[r2SCAN shifted to the HSE06 gap] RbAg3SeS in C2/m: refractive index at long wavelengths = 2.65, electronic permittivity = 7.03, refractive index at 589 nm = 2.77, birefringence at long wavelengths = 0.143, birefringence at 589 nm = 0.147, onset of direct absorption at 1 per μm = 0.97 eV